First-principles data

Cu5Ni (space group Cmmm), external pressure of 2.5 GPa | r²SCAN | volume per atom 11.1 Å^3/atom
Hf2TiSe6 (space group P-31m), sheet, 4 layers | r²SCAN+rVV10 | calculated min. direct gap 0.818 eV
SnBa3 (space group P6_3/m) | r²SCAN | avg. Bader vol. (Ba) 39.0 Å³ | avg. Bader vol. (Sn) 62.3 Å³
Al2Ag2Mg (space group C2/m), +3.6% biaxial strain parallel to (001), zero out-of-plane strain | LDA (remark: doubtful) | elastic strain energy 31.66 meV atom⁻¹